Calculated properties

At the r²SCAN level, V6WAl (Pm-3) shows an EFG tensor eigenvalue V_zz for V of -3.89 ×10²¹ V/m², an EFG asymmetry (V) of 0.74, a magnitude of the V quadrupole coupling constant of 4.89 MHz, a V NQR frequency ν_NQR (highest line) of 0.987 MHz, an EFG tensor eigenvalue V_zz for W of 0.00 ×10²¹ V/m² and an EFG tensor eigenvalue V_zz for Al of 0.00 ×10²¹ V/m².

At the r2SCAN+rVV10 level, RhI2Br (C2/m) shows an EFG tensor eigenvalue V_zz for Br of -38.1 ×10²¹ V/m², an EFG asymmetry (Br) of 0.30, a magnitude of the Br quadrupole coupling constant of 284 MHz and a Br NQR frequency ν_NQR (highest line) of 144 MHz.

At the r²SCAN level, MgAuF6 (R-3) shows an EFG tensor eigenvalue V_zz for Mg of -2.09 ×10²¹ V/m², an EFG asymmetry (Mg) of 0.11, a magnitude of the Mg quadrupole coupling constant of 10.1 MHz, a Mg NQR frequency ν_NQR (highest line) of 3.01 MHz, an EFG tensor eigenvalue V_zz for F of 24.5 ×10²¹ V/m² and an EFG asymmetry (F) of 0.11.

At the r2SCAN+rVV10 level, CrTa2S6 (C2/m) shows an EFG tensor eigenvalue V_zz for Cr of 8.60 ×10²¹ V/m², an EFG asymmetry (Cr) of 0.05, a magnitude of the Cr quadrupole coupling constant of 31.2 MHz, a Cr NQR frequency ν_NQR (highest line) of 15.6 MHz, an EFG tensor eigenvalue V_zz for Ta of -13.9 ×10²¹ V/m² and an EFG asymmetry (Ta) of 0.59.

According to r²SCAN, NbNi2Pt6 (C2/m) has an EFG tensor eigenvalue V_zz for Nb of -3.53 ×10²¹ V/m², an EFG asymmetry (Nb) of 0.78, a magnitude of the Nb quadrupole coupling constant of 27.3 MHz, a Nb NQR frequency ν_NQR (highest line) of 4.32 MHz, an EFG tensor eigenvalue V_zz for Ni of -5.38 ×10²¹ V/m² and an EFG asymmetry (Ni) of 0.51.

At the r²SCAN level, YAuAl (P-62m) shows an EFG tensor eigenvalue V_zz for Y of 3.31 ×10²¹ V/m², an EFG asymmetry (Y) of 0.82, an EFG tensor eigenvalue V_zz for Al of 0.84 ×10²¹ V/m², an EFG asymmetry (Al) of 0.16, a magnitude of the Al quadrupole coupling constant of 2.97 MHz and an Al NQR frequency ν_NQR (highest line) of 0.885 MHz.

According to r2SCAN+rVV10, AgUBr6 (P-31m) has an EFG tensor eigenvalue V_zz for Ag of 1.19 ×10²¹ V/m², an EFG asymmetry (Ag) of 0.01, an EFG tensor eigenvalue V_zz for Br of -12.1 ×10²¹ V/m², an EFG asymmetry (Br) of 0.64, a magnitude of the Br quadrupole coupling constant of 90.0 MHz and a Br NQR frequency ν_NQR (highest line) of 48.0 MHz.

According to r²SCAN, Cs2ThO3 (C2/m) has an EFG tensor eigenvalue V_zz for Th of 12.6 ×10²¹ V/m², an EFG asymmetry (Th) of 0.22, a magnitude of the Th quadrupole coupling constant of 951 MHz and a Th NQR frequency ν_NQR (highest line) of 282 MHz.